Computed values

Calculations on hexagonal ThAl₂ (space group P6/mmm) with DFT-r2SCAN yield a room-temperature resistivity of 19 μΩ·cm.